formula	symmetry	theory	result
Sn2InPt2	P-3m1	r²SCAN	unit-cell volume 107.6 Å³; number of atoms in the cell 5; volume per atom 21.52 Å³
Sc2AsP	P4/mmm	PBEsol	unit-cell volume (4 atoms) 75.78 Å³
MnSnO6H6	R-3	r²SCAN+rVV10	unit-cell volume (hexagonal axes) 1441 Å³; number of atoms in the cell 168; volume per atom 8.580 Å³
Pb2SiN4	Cc	SevenNet-0 (machine-learned potential)	unit-cell volume (28 atoms) 396.3 Å³